Simulation summary

## ZrRu2Ge (space group P4/mmm)
GGA-PBEsol results
remark: doubtful: the k-mesh, or the interpolation on it, may be too coarse
α⊥c(300 K): 6.990 ppm/°C
linear thermal expansion coefficient parallel to the c axis at 300 K: 10.07 ppm/°C